- Cu3Ni4Ti (space group I4/mmm): DFT-r2SCAN cell volume per atom 11.3 Å3/atom
- Mg3B7O13S (space group I-4c2): DFT-r2SCAN cell volume per atom 9.1 Å3/atom